Simulation summary

Task: estimate the HSE result for Tl2HfF6 (No. 189).
Answer: cell volume (Z = 1) 141.2 Å³ and volume per atom 15.69 Å³

Task: estimate the GGA-PBEsol result for BaSrHf2O6 (No. 44).
Answer: volume of the conventional unit cell 278.9 Å³ and number of atoms in the cell 20

Task: estimate the GGA-PBE result for rock-salt chromium nitride (remark: not the ground state; doubtful).
Answer: unit cell volume (Z = 4) 72.36 Å³

Task: estimate the r2SCAN+rVV10 result for RbCl3 (No. 140).
Answer: unit-cell volume 479.4 Å³, number of formula units Z 4 and volume per atom 29.96 Å³

Task: estimate the r²SCAN result for NbV2Ge6 (No. 21).
Answer: volume of the unit cell (18 atoms) 270.7 Å³

Task: estimate the GGA-PBEsol result for Cd5SeTe4 (I-4m2).
Answer: unit cell volume (20 atoms) 659.2 Å³ and volume per atom 32.96 Å³

Task: estimate the r²SCAN result for FeWP2 (No. 194).
Answer: volume of the conventional unit cell (Z = 2) 104.6 Å³ and volume per atom 13.08 Å³

Task: estimate the r²SCAN result for Ti16C5N3 (No. 166).
Answer: unit cell volume (hexagonal axes, Z = 3) 933.8 Å³